DFT results

Within hybrid DFT (HSE06), Te on Si's site in amorphous Si2N2O (remark: this method failed its lab check in oxides; a learned potential made the glass) is found to have a standard deviation over sites of the transition level above valence band (0/-1) of 0.91 eV.

Within r2SCAN+rVV10 with HSE06 band edges, substitutional Fe on the Ca site in CaSrTeSe [R3m, No. 160] (in the growth that favours it most) is found to have a formation energy with Fermi level in mid gap of 1.26 eV.

Within r2SCAN+rVV10, RbSn4S8 [C2/m] (at 300 K) (remark: metallic, and in good metals electrons carry most of the heat; the lattice part leaves out scattering by electrons, so may be too high) is found to have a lattice thermal conductivity (a) of 3.3 W/(m K), a lattice thermal conductivity (b) of 3.3 W/(m K) and a lattice thermal conductivity (c) of 1.4 W/(m K).

CsICl$_2$(01$\bar{1}$2) with a Ti(0001) overlayer was studied in r2SCAN+rVV10 with HSE06 band edges (remark: this method failed a lab check: a barrier's change between two metals on one substrate), where its electron barrier equals 1.92 eV and its hole barrier equals 1.28 eV.

Sn$_4$AuP$_2$ [C2/m, No. 12] was studied in r2SCAN+rVV10, where its elastic constant (C11) equals 122 GPa, its elastic constant (C12) equals 48.0 GPa, its elastic constant (C13) equals 58.1 GPa, its elastic constant (C22) equals 114 GPa, its elastic constant (C23) equals 24.3 GPa and its elastic constant (C33) equals 81.0 GPa.

Hf$_{16}$C$_5$N$_3$ [R$\bar{3}$m, No. 166] was studied in DFT (r2SCAN), where its largest atomic moment equals 0.02 μB, its magnetisation equals 0.03 T and its size of the spin polarisation at Fermi level equals 25 %.

Within r2SCAN+U, V$_2$TiGaO$_6$ [R3, No. 146] is found to have a field gradient Vzz (Ga) of 4.19 ×10²¹ V/m², a field gradient's asymmetry (Ga) of 0.00, a quadrupole coupling size (Ga) of 17.3 MHz, a highest NQR line (Ga) of 8.65 MHz, a field gradient Vzz (Ti) of 0.63 ×10²¹ V/m² and a field gradient's asymmetry (Ti) of 0.00.

Within DFT (r2SCAN), AlB4N5 [I-4] (-1.5% uniaxial strain along [001]) is found to have a volume of 6.7 Å³ per atom.